{"formula": "CrMoNi8", "sg": "P4/m", "xc": "LDA", "remark": "doubtful: it includes the strain energy of another functional's geometry", "energy of mixing ΔE_mix (reference states: MoNi4 and CrNi4, both in space group I4/m) [meV atom⁻¹]": 5.278}